DFT results

compound, space group, theory, first-step mass gain due to Mg uptake [%]
UNiAs2, P4/nmm, r2SCAN, 4.1
CsY4Ni3C9, Pmn21, r2SCAN, 69.2